According to r2SCAN, smithsonite (ZnCO3) in R-3c (-3% biaxial strain in the (11-20) plane, other dimensions held) has a mean distance to the nearest neighbour of 1.429 Å, a shortest distance from C to its first shell of neighbours of 1.278 Å and a longest distance from C to its first shell of neighbours of 1.278 Å.
According to r2SCAN, ScGaAl2N4 in No. 156 (+1% strain along [0001], no Poisson relaxation) has a mean distance to the nearest neighbour of 1.939 Å, a shortest distance from Al to its first shell of neighbours of 1.907 Å and a longest distance from Al to its first shell of neighbours of 1.944 Å.
At the r2SCAN level, the (010) surface plane of Cs2AuCdO in No. 11 (9.7 Å thin film) shows a mean distance to the nearest neighbour of 2.521 Å, a distance between the film's outermost nuclei of 8.439 Å and a shortest distance between two atoms of 2.076 Å.
At the r2SCAN level, Ir2ZnGe in No. 225 (in the Ni2ZnGe lattice) shows a mean distance to the nearest neighbour of 2.484 Å and a mean distance from the Ir site to its 8 nearest neighbours of 2.484 Å.
At the r2SCAN level, the (110) surface of GaGe2Sb in I-42d (10.4 Å film) shows a mean distance to the nearest neighbour of 2.511 Å, a distance between the film's outermost nuclei of 9.181 Å and a shortest distance between two atoms of 2.438 Å.
According to r2SCAN, TiCu2Al in P63/mmc (+1.5% biaxial strain in the (0001) plane, other dimensions held) has a mean distance to the nearest neighbour of 2.495 Å, a shortest distance from Al to its first shell of neighbours of 2.499 Å and a longest distance from Al to its first shell of neighbours of 2.499 Å.
At the r2SCAN level, the (001) surface plane of Ta2MoGe2Si4 in No. 5 (6.6 Å thin film) shows a mean distance to the nearest neighbour of 2.556 Å, a distance between the film's outermost nuclei of 4.793 Å and a shortest distance between two atoms of 2.517 Å.
At the r2SCAN level, InAl5Sb6 in No. 156 (in the InGa5Sb6 lattice) shows a mean distance to the nearest neighbour of 2.676 Å and a mean distance from the Al site to its 4 nearest neighbours of 2.672 Å.
At the PBEsol level, ordered PuAs0.75P0.25 in No. 221 ((001) biaxial strain, ε_∥ = +1.5%, ε_⊥ = 0) shows a mean distance to the nearest neighbour of 2.859 Å, a shortest distance from As to its first shell of neighbours of 2.859 Å and a longest distance from As to its first shell of neighbours of 2.902 Å.
According to r2SCAN, the (110) surface plane of ordered ZrIn0.5Al0.5 in No. 123 (4.3 Å thin film) has a mean distance to the nearest neighbour of 2.895 Å, a distance between the film's outermost nuclei of 2.192 Å and a shortest distance between two atoms of 2.782 Å.
At the r2SCAN level, GeTiO4 in No. 51 (in the HfTiO4 lattice) shows a mean distance to the nearest neighbour of 1.892 Å and a mean distance from the Ge site to its 5 nearest neighbours of 1.919 Å.
According to r2SCAN, the (100) surface of Mg6RhAg in I4/mmm (9.1 Å film) has a mean distance to the nearest neighbour of 2.775 Å, a distance between the film's outermost nuclei of 7.048 Å and a shortest distance between two atoms of 2.595 Å.
At the r2SCAN level, Mo2GaC MAX phase in No. 194 (sheared by +4.5% between the [1-100] and [11-20] axes) shows a mean distance to the nearest neighbour of 2.257 Å, a shortest distance from Mo to its first shell of neighbours of 2.095 Å and a longest distance from Mo to its first shell of neighbours of 2.140 Å.
At the r2SCAN level, TiReFe4 in No. 216 (in the TiMnFe4 lattice) shows a mean distance to the nearest neighbour of 2.528 Å and a mean distance from the Re site to its 16 nearest neighbours of 2.836 Å.
According to r2SCAN, Au2GaPb2 in No. 36 (-2.25% strain along [100], no Poisson relaxation) has a mean distance to the nearest neighbour of 2.692 Å, a shortest distance from Ga to its first shell of neighbours of 2.567 Å and a longest distance from Ga to its first shell of neighbours of 3.400 Å.
According to HSE06+D3, Sb2Sc2Se3Te3 in No. 160 ((0001) biaxial strain, ε_∥ = -1.5%, ε_⊥ = 0) has a mean distance to the nearest neighbour of 2.808 Å, a shortest distance from Se to its first shell of neighbours of 2.658 Å and a longest distance from Se to its first shell of neighbours of 3.077 Å.
According to r2SCAN, Au7Al3 in No. 12 (in the Pd7Al3 lattice) has a mean distance to the nearest neighbour of 2.546 Å and a mean distance from the Au site to its first shell of neighbours of 2.787 Å.
At the r2SCAN level, Sn3GeSi8 in Cm (-2.25% uniaxial strain along [001], other dimensions held) shows a mean distance to the nearest neighbour of 2.404 Å, a shortest distance from Sn to its first shell of neighbours of 2.499 Å and a longest distance from Sn to its first shell of neighbours of 2.715 Å.
At the r2SCAN level, TaIr3 in No. 194 (in the TaNi3 lattice) shows a mean distance to the nearest neighbour of 2.526 Å and a mean distance from the Ir site to its 12 nearest neighbours of 2.567 Å.
At the HSE06 level, Cs2La2TeSe3 in No. 156 ((11-20) biaxial strain, ε_∥ = +3%, ε_⊥ = 0) shows a mean distance to the nearest neighbour of 3.270 Å, a shortest distance from Te to its first shell of neighbours of 3.246 Å and a longest distance from Te to its first shell of neighbours of 3.269 Å.
At the r2SCAN level, HfZrTa2Ge2 in I4mm (+1% uniaxial strain along [110], other dimensions held) shows a mean distance to the nearest neighbour of 2.771 Å, a shortest distance from Ge to its first shell of neighbours of 2.781 Å and a longest distance from Ge to its first shell of neighbours of 2.827 Å.
According to r2SCAN, the (101) surface plane of Ta3Mo in No. 129 (9.4 Å thin film) has a mean distance to the nearest neighbour of 2.696 Å, a distance between the film's outermost nuclei of 8.603 Å and a shortest distance between two atoms of 2.589 Å.
According to r2SCAN, HfAgNiCu in Pmmm (on the lattice of HfRhNiCu) has a mean distance to the nearest neighbour of 2.647 Å and a mean distance from the Ag site to its 12 nearest neighbours of 2.697 Å.
According to r2SCAN, NaCl-type InTe (-3% strain along [111], no Poisson relaxation) has a mean distance to the nearest neighbour of 3.083 Å, a shortest distance from In to its first shell of neighbours of 3.083 Å and a longest distance from In to its first shell of neighbours of 3.083 Å.
At the r2SCAN level, Au2AgPd2Zn2 in No. 12 (in the Au2AgCu2Zn2 lattice) shows a mean distance to the nearest neighbour of 2.594 Å and a mean distance from the Pd site to its 13 nearest neighbours of 2.777 Å.
According to PBEsol, a (110) film of MgInSnBi (about 7 Å thick (on the ordered crystal's own axes), with Tl for the outermost In) has a mean distance to the nearest neighbour of 3.134 Å, a height between the outermost atoms of 5.136 Å and a distance from a replaced site to the nearest atom of the rest of the film of 3.350 Å.
At the PBEsol level, CsKUBr6 in F-43m (+1.5% biaxial strain in the (111) plane, other dimensions held) shows a mean distance to the nearest neighbour of 2.995 Å, a shortest distance from K to its first shell of neighbours of 3.850 Å and a longest distance from K to its first shell of neighbours of 3.905 Å.
At the r2SCAN level, Ti2Zr2O in No. 123 ((110) biaxial strain, ε_∥ = +1.6%, ε_⊥ = 0) shows a mean distance to the nearest neighbour of 2.357 Å, a shortest distance from Zr to its first shell of neighbours of 2.279 Å and a longest distance from Zr to its first shell of neighbours of 2.279 Å.
According to HSE06, the (010) surface plane of Sc2Te3 in No. 71 (8.7 Å thin film) has a mean distance to the nearest neighbour of 2.853 Å, a distance between the film's outermost nuclei of 6.991 Å and a shortest distance between two atoms of 2.779 Å.
According to r2SCAN, the (10-10) surface plane of BaAg2Al in No. 166 (7.9 Å thin film) has a mean distance to the nearest neighbour of 2.827 Å, a distance between the film's outermost nuclei of 6.447 Å and a shortest distance between two atoms of 2.601 Å.
At the r2SCAN+rVV10 level, ZrTaMo2S8 in Pmm2 (+2% biaxial strain in the (010) plane, other dimensions held) shows a mean distance to the nearest neighbour of 2.455 Å, a shortest distance from Zr to its first shell of neighbours of 2.527 Å and a longest distance from Zr to its first shell of neighbours of 2.613 Å.
At the HSE06 level, K2YO6I in No. 225 ((001) biaxial strain, ε_∥ = +3%, ε_⊥ = 0) shows a mean distance to the nearest neighbour of 2.136 Å, a shortest distance from Y to its first shell of neighbours of 2.226 Å and a longest distance from Y to its first shell of neighbours of 2.336 Å.